DFT results

PBEsol gives a Bi-on-Sc substitution (next to 3 Se) in Sc<sub>7</sub>Co<sub>2</sub>Se<sub>2</sub> [Imm2] (site fraction 1/21) a substitution energy of 0.74 eV.
r²SCAN gives ScHfIr [Pnma] a shear modulus of 38.3 GPa, a Young's modulus of 104 GPa, a Poisson ratio of 0.36, a density of 11.5 g/cm³, a hydrostatic bulk modulus of 126 GPa and a universal anisotropy index of 0.20.
r2SCAN+rVV10 gives the (100) face of BaCu<sub>2</sub>SnSe<sub>4</sub> [Ama2] (half a layer of Ba termination above Se) a surface energy of 0.58 J/m2.
HSE06 predicts that a substitutionally disordered alloy of In<sub>1.25</sub>V<sub>0.75</sub>O<sub>3</sub> [C2/c] has a calculated band gap of 2.19 eV.
r²SCAN gives K<sub>2</sub>InPuF<sub>8</sub> [I-4m2] a nearest neighbours (In–F) of 2.24 Å, a nearest neighbours (Pu–F) of 2.40 Å and a nearest neighbours (K–F) of 2.59 Å.
HSE06 + spin-orbit coupling predicts that InF [P4/nmm] has a undoped Seebeck coefficient (a, 300 K) of -12 μV/K, a undoped Seebeck coefficient (a, 600 K) of -23 μV/K, a undoped Seebeck coefficient (a, 900 K) of -33 μV/K, a undoped Seebeck coefficient (c, 300 K) of 5 μV/K, a undoped Seebeck coefficient (c, 600 K) of 10 μV/K and a undoped Seebeck coefficient (c, 900 K) of 14 μV/K.
r²SCAN gives Ca<sub>3</sub>Pt<sub>8</sub>Ag [R3m] a colour CIELAB (L*) of 81, a colour CIELAB (a*) of 2, a colour CIELAB (b*) of 5 and a colour CIELAB (C*) of 5.
LDA (VWN) gives CoPt<sub>5</sub>Cu<sub>4</sub> [P4/mmm] a net moment of 0.27 μB/atom.
HSE06 predicts that La on Zr's site next to N on O's site in ZrSiO4 [I41/amd] (remark: La_Zr–N_O(+5) may not be converged; the host may rearrange around La_Zr–N_O(+5)) has a net spin moment (charge +5) of 1 μB.
HSE06 predicts that the (11-26) face of LiTaF<sub>6</sub> [R-3] (half a layer of F termination above F, half a layer of F and LiTa, from the bulk band edges) has a surface electron affinity of 3.47 eV.
r2SCAN+rVV10 gives F-43m GaP (110) covered by Fm-3m NiSi<sub>2</sub> (110) a shortest distance across of 2.29 Å and an interface dipole of 0.158 eV.
r²SCAN gives a neutral vacancy on the Pt sublattice (next to 7 Ni and 5 Pt) in Pt<sub>7</sub>Ni<sub>5</sub> [P2/m] (24 atoms per supercell) a density of states within about 0.4 eV of the Fermi level of 0.981 states/eV per atom, a spin polarisation near the Fermi level of -44.24 %, a net spin moment of the cell of 13.05 μB and a largest spin moment on one atom of 1.028 μB.
r2SCAN + spin-orbit coupling predicts that Fe<sub>4</sub>Rh [I4/m] has a spin magnetisation of 2.28 T. When Fe0.8Rh0.2 (alloy) is measured, the saturation moment per atom is 2.42 μB.
r²SCAN gives Ag6GeO4(SeO4) [I41/amd] a mean phonon frequency (Ag) of 97 cm-1, a mean phonon frequency (Ge) of 277 cm-1, a mean phonon frequency (Se) of 324 cm-1 and a mean phonon frequency (O) of 424 cm-1.
r²SCAN predicts that SrS<sub>2</sub> [I4/mcm] has a volume of 24.0 Å³/atom.
r2SCAN+U+rVV10 gives MnScCl5 [C2/c] an electron mass (along [101]) of 1.1 m_e and an electron mass (at 2° from [10−1]) of 32 m_e.
r2SCAN+rVV10 predicts that NiAl (110) on Pt<sub>2</sub>Si (101) (ThH2 type) has a spacing of 2.02 Å.
LDA gives the (110) face of K<sub>3</sub>BAs<sub>2</sub> [C2/c] (film thickness 19.0 Å) a surface electron affinity of 1.97 eV.
r2SCAN+U shifted to the HSE06 gap predicts that AgFeCr2O8 [P-3m1] has a calculated onset above band gap of 0.16 eV, an onset of direct absorption at 10 per μm of 3.09 eV, a direct absorption at 589 nm of 0.00 per μm and an efficiency of an ideal solar cell 0.5 μm thick by direct absorption of 14.6 %.
r²SCAN predicts that ordered Cd<sub>0.5</sub>Zn<sub>0.5</sub>O [Pc] has an energy above hull of 102 meV/atom, a cohesive energy of 3.40 eV/atom and a density of 6.92 g/cm³.
r2SCAN with HSE06 band edges gives O vacancy in SrMgP3O2N5 [P21/c] (site 4e at 0.28 0.55 0.45, in the growth that favours it most) (remark: further charges may be stable) a formation energy with Fermi level at valence band top (charge +2) of -1.47 eV, a formation energy with Fermi level at valence band top (charge +1) of -0.07 eV and a formation energy with Fermi level at valence band top (charge 0) of 1.35 eV.
r²SCAN predicts that Zr2CoB6 [Pbam] has a resistivity times mean free path along worst axis of 59.8 ×10⁻¹⁶ Ω m².
r²SCAN gives Nb2RuCu [Fm-3m] a lowest optical phonon at the zone centre (negative if imaginary) of 58.62 cm⁻¹.
PBEsol gives Co3CuN [Pm-3m] an energy of formation of -0.04 eV/atom.
r2SCAN+U shifted to the HSE06 gap gives Li<sub>2</sub>NiZrO<sub>4</sub> [I-4m2] a refractive index at 589 nm (across c) of 2.04 and a refractive index at 589 nm (along c) of 2.06.
r2SCAN and r2SCAN+rVV10 predicts that Sr<sub>2</sub>Ca<sub>2</sub>BiSbO [I4mm] has a refractive indices for light polarised (across c) of 2.844 and a refractive indices for light polarised (along c) of 2.708.
r²SCAN predicts that CaIrPt [Imma] has a permittivity at 633 nm (ε1) of -13 and a permittivity at 633 nm (ε2) of 25.
r2SCAN+U predicts that MgCr<sub>2</sub>Sb<sub>2</sub>(PO<sub>4</sub>)<sub>4</sub> [P-1] has a Curie Weiss temperature of 3.0 K.
r²SCAN gives ScIn2N3 [Cmc21] (on the lattice of ScGa2N3) a mean distance to the nearest neighbour of 1.982 Å and a mean distance from the In site to its 4 nearest neighbours of 2.021 Å.
r²SCAN predicts that BaSc(AsO4)2 [C2/m] has a hole mass (along a) of 1.6 m_e and a hole mass (along b) of 1.8 m_e.
MACE-MPA-0+D3(BJ) (machine-learned potential) predicts that AgAlSnTe2S2 [C2] has a transverse speed of sound in a polycrystal of 1.597 km/s and an elastic Debye temperature of 176.5 K.
r²SCAN gives CaCuZn [Pnma] a mean Bader basin volume (Ca) of 14.3 Å³, a mean Bader basin volume (Cu) of 22.1 Å³ and a mean Bader basin volume (Zn) of 21.6 Å³.